Computed values

HSE06+SOC run on AgBi2ClS3 (P2_1/m), n-type conduction finished: maximum power factor per unit relaxation time (PF/τ) for Seebeck magnitudes ≥ 100 μV/K at 300 K = 3.7 ×10¹⁰ W/(m K² s)
r2SCAN+SOC run on BaLa2O5Zn (I4/mcm), hole carriers finished: maximum power factor per unit relaxation time (PF/τ) at 300 K = 8.9 ×10¹⁰ W/(m K² s), maximum power factor per unit relaxation time (PF/τ) at 600 K = 23 ×10¹⁰ W/(m K² s), maximum power factor per unit relaxation time (PF/τ) at 900 K = 31 ×10¹⁰ W/(m K² s)
r2SCAN+SOC run on In3GaO6 (R-3), holes finished: maximum power factor per unit relaxation time (PF/τ) at 300 K = 24 ×10¹⁰ W/(m K² s), maximum power factor per unit relaxation time (PF/τ) at 600 K = 25 ×10¹⁰ W/(m K² s), maximum power factor per unit relaxation time (PF/τ) at 900 K = 24 ×10¹⁰ W/(m K² s)
r2SCAN+SOC run on AsF6In (R-3), n-type conduction finished: maximum power factor per unit relaxation time (PF/τ) at 300 K = 12 ×10¹⁰ W/(m K² s), maximum power factor per unit relaxation time (PF/τ) at 600 K = 31 ×10¹⁰ W/(m K² s), maximum power factor per unit relaxation time (PF/τ) at 900 K = 48 ×10¹⁰ W/(m K² s)
r2SCAN+SOC run on Ag2SiTe4Zn (I-4), n-type conduction (remark: The undoped crystal's own electrons and holes change the coefficient by 10 μV/K or more up to 10¹⁸ per cm³ at 900 K, and the second set's often at heavier doping and lower temperature too. Those values hang on the gap, and on giving electrons and holes the same relaxation time. r2SCAN usually makes a gap too narrow. HSE06 gives these bands a gap of 1.38 eV) finished: maximum power factor per unit relaxation time (PF/τ) at 300 K = 5.3 ×10¹⁰ W/(m K² s), maximum power factor per unit relaxation time (PF/τ) at 600 K = 16 ×10¹⁰ W/(m K² s), maximum power factor per unit relaxation time (PF/τ) at 900 K = 28 ×10¹⁰ W/(m K² s)
r2SCAN+SOC run on B4H20MgN4Na2 (I4_1/a), hole carriers (remark: The holes are so heavy that they may hop rather than move in bands, which the calculation assumes) finished: maximum power factor per unit relaxation time (PF/τ) at 300 K = 10 ×10¹⁰ W/(m K² s), maximum power factor per unit relaxation time (PF/τ) at 600 K = 13 ×10¹⁰ W/(m K² s), maximum power factor per unit relaxation time (PF/τ) at 900 K = 12 ×10¹⁰ W/(m K² s)
r2SCAN+SOC run on RbSn2Cl5 (I4/mcm), electrons finished: maximum power factor per unit relaxation time (PF/τ) at 300 K = 14 ×10¹⁰ W/(m K² s), maximum power factor per unit relaxation time (PF/τ) at 600 K = 31 ×10¹⁰ W/(m K² s), maximum power factor per unit relaxation time (PF/τ) at 900 K = 48 ×10¹⁰ W/(m K² s)
HSE06+SOC run on Cs2PSe5 (P-1), electrons finished: maximum power factor per unit relaxation time (PF/τ) at 300 K = 7.2 ×10¹⁰ W/(m K² s), maximum power factor per unit relaxation time (PF/τ) at 600 K = 11 ×10¹⁰ W/(m K² s), maximum power factor per unit relaxation time (PF/τ) at 900 K = 12 ×10¹⁰ W/(m K² s)
r2SCAN+SOC run on Ca2NH (calcium nitride hydride) (Fd-3m), n-type conduction finished: maximum power factor per unit relaxation time (PF/τ) for Seebeck magnitudes ≥ 100 μV/K at 300 K = 5.6 ×10¹⁰ W/(m K² s)
HSE06+SOC run on BaPdS2 (Cmcm), n-type conduction finished: maximum power factor per unit relaxation time (PF/τ) for Seebeck magnitudes ≥ 100 μV/K at 300 K = 3.1 ×10¹⁰ W/(m K² s)
HSE06+SOC run on Ba3Hf2TiO9 (P-3m1), electrons finished: maximum power factor per unit relaxation time (PF/τ) at 300 K = 21 ×10¹⁰ W/(m K² s), maximum power factor per unit relaxation time (PF/τ) at 600 K = 54 ×10¹⁰ W/(m K² s), maximum power factor per unit relaxation time (PF/τ) at 900 K = 76 ×10¹⁰ W/(m K² s)
r2SCAN+SOC run on O7Pb3Ti2 (I4/mmm), hole carriers finished: maximum power factor per unit relaxation time (PF/τ) at 300 K = 11 ×10¹⁰ W/(m K² s), maximum power factor per unit relaxation time (PF/τ) at 600 K = 22 ×10¹⁰ W/(m K² s)
r2SCAN+SOC run on KY2CuS4 (Cmcm), electrons finished: maximum power factor per unit relaxation time (PF/τ) at 300 K = 6.1 ×10¹⁰ W/(m K² s), maximum power factor per unit relaxation time (PF/τ) at 600 K = 16 ×10¹⁰ W/(m K² s), maximum power factor per unit relaxation time (PF/τ) at 900 K = 26 ×10¹⁰ W/(m K² s)
r2SCAN+SOC run on SrWON2 (P1), holes (remark: The undoped crystal's own electrons and holes change the coefficient by 10 μV/K or more up to 10¹⁹ per cm³ at 900 K, and the second set's often at heavier doping and lower temperature too. Those values hang on the gap, and on giving electrons and holes the same relaxation time. r2SCAN usually makes a gap too narrow. HSE06 gives these bands a gap of 1.41 eV) finished: maximum power factor per unit relaxation time (PF/τ) at 300 K = 14 ×10¹⁰ W/(m K² s), maximum power factor per unit relaxation time (PF/τ) at 600 K = 26 ×10¹⁰ W/(m K² s), maximum power factor per unit relaxation time (PF/τ) at 900 K = 37 ×10¹⁰ W/(m K² s)
HSE06+SOC run on BeP2 (beryllium diphosphide) (P2_1/c), n-type conduction finished: maximum power factor per unit relaxation time (PF/τ) at 300 K = 9.9 ×10¹⁰ W/(m K² s), maximum power factor per unit relaxation time (PF/τ) at 600 K = 26 ×10¹⁰ W/(m K² s), maximum power factor per unit relaxation time (PF/τ) at 900 K = 46 ×10¹⁰ W/(m K² s)
r2SCAN+SOC run on Rb2Te5 (C2/m), holes (remark: The undoped crystal's own electrons and holes change the coefficient by 10 μV/K or more up to 10¹⁸ per cm³ at 600 K and up to 10¹⁹ at 900 K, and the second set's often at heavier doping and lower temperature too. Those values, of which some even have their sign reversed, hang on the gap, and on giving electrons and holes the same relaxation time. r2SCAN usually makes a gap too narrow. HSE06 gives these bands a gap of 0.76 eV) finished: maximum power factor per unit relaxation time (PF/τ) for Seebeck magnitudes ≥ 100 μV/K at 300 K = 3.1 ×10¹⁰ W/(m K² s)
HSE06+SOC run on Au2BaF8 (I-4), n-type conduction (remark: The electrons are so heavy that they may hop rather than move in bands, which the calculation assumes) finished: maximum power factor per unit relaxation time (PF/τ) at 300 K = 4.8 ×10¹⁰ W/(m K² s), maximum power factor per unit relaxation time (PF/τ) at 600 K = 5.1 ×10¹⁰ W/(m K² s), maximum power factor per unit relaxation time (PF/τ) at 900 K = 4.3 ×10¹⁰ W/(m K² s)
r2SCAN+SOC run on CaAl2Si2-type BaCd2As2 (P-3m1), electrons (remark: The undoped crystal's own electrons and holes change the coefficient by 10 μV/K or more up to 10¹⁸ per cm³ at 900 K, and the second set's often at heavier doping and lower temperature too. Those values hang on the gap, and on giving electrons and holes the same relaxation time. r2SCAN usually makes a gap too narrow. HSE06 gives these bands a gap of 0.88 eV) finished: maximum power factor per unit relaxation time (PF/τ) for Seebeck magnitudes ≥ 100 μV/K at 600 K = 14 ×10¹⁰ W/(m K² s), maximum power factor per unit relaxation time (PF/τ) for Seebeck magnitudes ≥ 100 μV/K at 900 K = 22 ×10¹⁰ W/(m K² s)
HSE06+SOC run on HfSe4Ti (P2/m), n-type conduction finished: maximum power factor per unit relaxation time (PF/τ) for Seebeck magnitudes ≥ 100 μV/K at 300 K = 22 ×10¹⁰ W/(m K² s)
r2SCAN+SOC run on I2PdTe (P-1), n-type conduction (remark: The undoped crystal's own electrons and holes change the coefficient by 10 μV/K or more up to 10¹⁸ per cm³ at 300 K, up to 10¹⁹ at 600 K and up to 10²⁰ at 900 K, and the second set's often at heavier doping and lower temperature too. Those values hang on the gap, and on giving electrons and holes the same relaxation time. r2SCAN usually makes a gap too narrow. HSE06 gives these bands a gap of 0.49 eV) finished: maximum power factor per unit relaxation time (PF/τ) at 300 K = 10 ×10¹⁰ W/(m K² s), maximum power factor per unit relaxation time (PF/τ) at 600 K = 27 ×10¹⁰ W/(m K² s), maximum power factor per unit relaxation time (PF/τ) at 900 K = 42 ×10¹⁰ W/(m K² s)
r2SCAN+SOC run on Ga3PTe3 (Cm), n-type conduction (remark: The undoped crystal's own electrons and holes change the coefficient by 10 μV/K or more up to 10¹⁸ per cm³ at 300 K, up to 10¹⁹ at 600 K and up to 10²⁰ at 900 K, and the second set's often at heavier doping and lower temperature too. Those values hang on the gap, and on giving electrons and holes the same relaxation time. r2SCAN usually makes a gap too narrow. HSE06 gives these bands a gap of 0.38 eV) finished: maximum power factor per unit relaxation time (PF/τ) at 300 K = 7.6 ×10¹⁰ W/(m K² s), maximum power factor per unit relaxation time (PF/τ) at 600 K = 26 ×10¹⁰ W/(m K² s), maximum power factor per unit relaxation time (PF/τ) at 900 K = 47 ×10¹⁰ W/(m K² s)
HSE06+SOC run on Ca6FGe2N (Fm-3m), hole carriers finished: maximum power factor per unit relaxation time (PF/τ) for Seebeck magnitudes ≥ 100 μV/K at 300 K = 5.9 ×10¹⁰ W/(m K² s), maximum power factor per unit relaxation time (PF/τ) for Seebeck magnitudes ≥ 100 μV/K at 600 K = 24 ×10¹⁰ W/(m K² s)
HSE06+SOC run on pyrite-type palladium pernitride (Pa-3), hole carriers finished: maximum power factor per unit relaxation time (PF/τ) at 300 K = 130 ×10¹⁰ W/(m K² s), maximum power factor per unit relaxation time (PF/τ) at 600 K = 340 ×10¹⁰ W/(m K² s), maximum power factor per unit relaxation time (PF/τ) at 900 K = 460 ×10¹⁰ W/(m K² s)
HSE06+SOC run on Cd3Te4Zn (I-42m), n-type conduction finished: maximum power factor per unit relaxation time (PF/τ) at 300 K = 1.3 ×10¹⁰ W/(m K² s), maximum power factor per unit relaxation time (PF/τ) at 600 K = 3.4 ×10¹⁰ W/(m K² s), maximum power factor per unit relaxation time (PF/τ) at 900 K = 6.2 ×10¹⁰ W/(m K² s)
r2SCAN+SOC run on BaZrO3 (barium zirconate) (I4/mcm), n-type conduction finished: maximum power factor per unit relaxation time (PF/τ) for Seebeck magnitudes ≥ 100 μV/K at 300 K = 13 ×10¹⁰ W/(m K² s)
HSE06+SOC run on Mg2TeSe (I-42d), holes finished: maximum power factor per unit relaxation time (PF/τ) at 300 K = 9.8 ×10¹⁰ W/(m K² s), maximum power factor per unit relaxation time (PF/τ) at 600 K = 23 ×10¹⁰ W/(m K² s), maximum power factor per unit relaxation time (PF/τ) at 900 K = 30 ×10¹⁰ W/(m K² s)
HSE06+SOC run on TaO2F (tantalum dioxyfluoride) (Imma), n-type conduction finished: maximum power factor per unit relaxation time (PF/τ) at 300 K = 19 ×10¹⁰ W/(m K² s), maximum power factor per unit relaxation time (PF/τ) at 600 K = 55 ×10¹⁰ W/(m K² s), maximum power factor per unit relaxation time (PF/τ) at 900 K = 93 ×10¹⁰ W/(m K² s)
r2SCAN+SOC run on Bi2S5Te (Cmcm), n-type conduction (remark: The undoped crystal's own electrons and holes change the coefficient by 10 μV/K or more up to 10¹⁹ per cm³ at 600 K and up to 10¹⁹ at 900 K, and the second set's often at heavier doping and lower temperature too. Those values hang on the gap, and on giving electrons and holes the same relaxation time. r2SCAN usually makes a gap too narrow. HSE06 gives these bands a gap of 0.59 eV) finished: maximum power factor per unit relaxation time (PF/τ) at 300 K = 15 ×10¹⁰ W/(m K² s), maximum power factor per unit relaxation time (PF/τ) at 600 K = 30 ×10¹⁰ W/(m K² s), maximum power factor per unit relaxation time (PF/τ) at 900 K = 44 ×10¹⁰ W/(m K² s)
r2SCAN+SOC run on AgCuIn2Te4 (I-4), holes (remark: The undoped crystal's own electrons and holes change the coefficient by 10 μV/K or more up to 10¹⁸ per cm³ at 600 K and up to 10¹⁹ at 900 K, and the second set's often at heavier doping and lower temperature too. Those values, of which some even have their sign reversed, hang on the gap, and on giving electrons and holes the same relaxation time. r2SCAN usually makes a gap too narrow. HSE06 gives these bands a gap of 0.75 eV) finished: maximum power factor per unit relaxation time (PF/τ) for Seebeck magnitudes ≥ 100 μV/K at 600 K = 16 ×10¹⁰ W/(m K² s)
r2SCAN+SOC run on C12H24CaCl2N6O7 (C2), n-type conduction (remark: The electrons are so heavy that they may hop rather than move in bands, which the calculation assumes) finished: maximum power factor per unit relaxation time (PF/τ) at 300 K = 11 ×10¹⁰ W/(m K² s), maximum power factor per unit relaxation time (PF/τ) at 600 K = 9.3 ×10¹⁰ W/(m K² s), maximum power factor per unit relaxation time (PF/τ) at 900 K = 8.4 ×10¹⁰ W/(m K² s)
HSE06+SOC run on TeO2 (tellurium dioxide) (Pmc2_1), n-type conduction finished: maximum power factor per unit relaxation time (PF/τ) at 300 K = 14 ×10¹⁰ W/(m K² s), maximum power factor per unit relaxation time (PF/τ) at 600 K = 34 ×10¹⁰ W/(m K² s), maximum power factor per unit relaxation time (PF/τ) at 900 K = 53 ×10¹⁰ W/(m K² s)
r2SCAN+SOC run on BiO6TeY (P-31c), n-type conduction finished: maximum power factor per unit relaxation time (PF/τ) at 300 K = 14 ×10¹⁰ W/(m K² s), maximum power factor per unit relaxation time (PF/τ) at 600 K = 29 ×10¹⁰ W/(m K² s), maximum power factor per unit relaxation time (PF/τ) at 900 K = 34 ×10¹⁰ W/(m K² s)